Computed values

At the SevenNet-0 (machine-learned potential) level, SrCaBiSbO6 (#146) shows a volume of the conventional unit cell (hexagonal axes, 30 atoms) of 447.1 Å³ and a volume per atom of 14.90 Å³.

According to r2SCAN, CePtGe (#62) has a unit cell volume (Z = 4) of 249.4 Å³.

According to r2SCAN, Zn2Sn3O8 (#12) has a volume of the unit cell (Z = 2) of 321.1 Å³.

At the PBEsol level, InGaSb2 (#9) shows a unit cell volume (32 atoms) of 1010 Å³.

At the PBEsol level, Ag3La2GaO6 (#12) shows a volume of the unit cell (24 atoms) of 392.1 Å³.

At the SevenNet-l3i5+D3(BJ) (machine-learned potential) level, MgZn3S4 (#31) shows a volume of the unit cell (16 atoms) of 322.7 Å³.

According to PBE, GeYSbS4 (#119) has a unit cell volume of 328.8 Å³ and a number of formula units Z of 2.

According to PBEsol, Ru3NiRh2Al6 (#65) has a unit cell volume of 311.2 Å³ and a number of formula units Z of 2.

According to SG4, NaCl-type gallium(III) arsenide has a volume of the unit cell of 147.7 Å³ and a number of formula units Z of 4.

At the PET-MAD-S 1.6 (machine-learned potential) level, Pt2AlGaGe2 (#115) shows a cell volume of 104.6 Å³, a number of atoms in the cell of 6 and a volume per atom of 17.44 Å³.

According to r2SCAN, tantalum monoxide (#221) has a cell volume of 74.52 Å³ and a number of formula units Z of 3.

At the PBEsol level, In2AlAsSb2 (#156) shows a cell volume of 183.2 Å³, a number of formula units Z of 1 and a volume per atom of 30.53 Å³.